r²SCAN run on Cr2Mn3Ga (P-3m1, no. 164), no spin finished: density = 8.39 g/cm³, cohesive energy = 3.02 eV/atom, states at Fermi level = 0.429 per eV per atom
r²SCAN run on Pd3Au4 (C2/m, no. 12) finished: density = 16.06 g/cm³, energy above competing phases = 2 meV/atom, cohesive energy = 3.82 eV/atom, states at Fermi level = 0.32 per eV per atom
r²SCAN+rVV10 run on KDyTe2 (R-3m, no. 166) finished: density = 5.46 g/cm³, energy above competing phases = -158 meV/atom
r²SCAN+rVV10 run on Cu2HgTeI2 (P31, no. 144) finished: density = 6.63 g/cm³, energy above competing phases = 48 meV/atom, cohesive energy = 2.56 eV/atom
PBEsol run on Ti4Os5Si (P4/mmm) finished: density = 13.89 g/cm³, energy above competing phases = 25 meV/atom, states at Fermi level = 0.14 per eV per atom
PBEsol run on VNO (P21/c, no. 14) finished: density = 5.090 g/cm³, mean distance to the nearest neighbour = 1.838 Å, lattice constant a = 4.686 Å, lattice constant b = 4.673 Å, lattice constant c = 4.889 Å, β of the conventional cell = 99.43 °
r²SCAN+rVV10 run on a-Hf0.7Al0.3O0.74N0.74 (remark: a learned potential made the glass) finished: density = 8.46 g/cm³
r²SCAN run on Rh2Cu (P-3m1) finished: density = 11.35 g/cm³, energy above competing phases = 48 meV/atom, cohesive energy = 4.88 eV/atom, states at Fermi level = 1.00 per eV per atom
r²SCAN+D3(BJ) run on C14N2H6SeO (P1) finished: density = 1.983 g/cm³, mean distance to the nearest neighbour = 1.238 Å, lattice constant a = 3.825 Å, lattice constant b = 5.987 Å, lattice constant c = 11.41 Å, mean distance from the O site to its 2 nearest neighbours = 1.381 Å
r²SCAN run on Mo3Pt2N (P4132, no. 213) finished: density = 14.29 g/cm³, energy above competing phases = 3 meV/atom, cohesive energy = 5.92 eV/atom, states at Fermi level = 0.22 per eV per atom
r²SCAN+rVV10 run on LaMnSbTe (Pmmn, no. 59) finished: density = 6.03 g/cm³, cohesive energy = 4.35 eV/atom
r²SCAN run on Y3Ge2Si (Cmcm, no. 63) finished: density = 5.44 g/cm³, energy above competing phases = 2 meV/atom, cohesive energy = 5.08 eV/atom, states at Fermi level = 0.45 per eV per atom